Formula, Symmetry, Theory, Result
LiMnF4, P-1, r2SCAN+U, theoretical min. direct gap 1.99 eV
CsNaPdP2, No. 63, HSE06, theoretical min. direct gap 1.52 eV
La2ZnPtO6, No. 148, HSE06, theoretical min. direct gap 3.53 eV; calculated density 8.45 g cm⁻³; E_compound − E_competing phases 17 meV/atom
ThI2Cl2, No. 24, PBE, theoretical min. direct gap 2.84 eV
PdGa2S4, I4/m, HSE06, theoretical min. direct gap 2.94 eV
AuAlSe2, P42/m, r2SCAN, theoretical min. direct gap 3.48 eV
AlSiS3, No. 12, r2SCANh, theoretical min. direct gap 3.77 eV; calculated density 2.51 g cm⁻³; E_compound − E_competing phases 51 meV/atom
dipotassium hexachloropalladate, No. 225, PBE, theoretical min. direct gap 1.20 eV
Ta2FePtSn2, No. 160, r2SCAN, theoretical min. direct gap 1.04 eV
SrZnPH, No. 156, r2SCAN, theoretical min. direct gap 2.18 eV
Rb4(N3)3I, No. 204, HSE06, theoretical min. direct gap 5.47 eV
Rb2TaSbO6, C2/m, PBEsol, theoretical min. direct gap 3.24 eV
YTiO2N, P63/mmc, HSE06, theoretical min. direct gap 2.21 eV
AsPSe3, No. 143, HSE06, theoretical min. direct gap 1.41 eV
GdCu2BSe4, P3121, r2SCAN+rVV10, theoretical min. direct gap 0.85 eV
LiBaN, No. 131, HSE06, theoretical min. direct gap 0.52 eV